Computed values

tetragonal B4P3As in I-42m by GFN1-xTB (tight binding) -> volume of the unit cell 195.9 Å³, number of formula units Z 2, volume per atom 12.25 Å³
pyrochlore yttrium zirconate by r2SCAN -> volume of the unit cell 1155 Å³, number of formula units Z 8
Ru5Ir4 in R-3m by r2SCAN -> volume of the unit cell (hexagonal axes, 27 atoms) 372.9 Å³
orthorhombic CuPd3V4 in C222 by r2SCAN -> volume of the unit cell (Z = 2) 223.8 Å³
NiMnTe in P4/nmm by r2SCAN -> volume of the unit cell (6 atoms) 106.0 Å³
α-SnS in Pnma by r2SCAN0 -> volume of the unit cell 204.6 Å³, number of formula units Z 4
orthorhombic SnNbTi2 in Cmcm by PBEsol -> volume of the unit cell (Z = 4) 279.8 Å³, volume per atom 17.49 Å³
tetragonal molybdenum monoboride (MoB) in I41/amd by PET-MAD-S 1.6 (machine-learned potential) -> volume of the unit cell (Z = 8) 164.9 Å³, volume per atom 10.31 Å³